Calculated properties

When the a-HfO2–crystalline HfN interface, with 7 O/nm² at the interface is calculated with r²SCAN with HSE06 band edges (remark: a learned potential made the glass; doubtful), the ΦBp is 3.784 eV. We ran r²SCAN+rVV10 with HSE06 band edges on R-3m Bi2Se3(0001) contacted by P63/mmc ZrNi3(10-10) (remark: this method failed a lab check: a barrier's change between two metals on one substrate) and found that its ΦBp is 0.64 eV.